DFT results

## Mn4CoRu3 [P4/mmm]
r2SCAN meta-GGA results
ΔHf: -0.12 eV per atom

## Cd₈S₆TeSe [Pm]
HSE06 hybrid DFT results
ΔHf: -0.75 eV per atom

## Ta4Nb2C3 [P3m1]
HSE06 hybrid DFT results
remark: doubtful: it includes the strain energy of another functional's geometry
ΔHf: -0.75 eV per atom

## GePtO₄ [I4₁md]
RPA@r2SCAN results
ΔHf: -1.19 eV per atom

## GaBeNi₂ [Fm3̄m]
r2SCAN meta-GGA results
ΔHf: -0.37 eV per atom

## IrSi₂ [I4/mcm]
DFT-LDA results
remark: doubtful: it includes the strain energy of another functional's geometry
ΔHf: -0.42 eV per atom

## PbCdSb₂ [I4̄2d]
r2SCAN meta-GGA results
ΔHf: -0.01 eV per atom

## Sr2PtPd [Fm-3m]
r2SCAN meta-GGA results
ΔHf: -0.68 eV per atom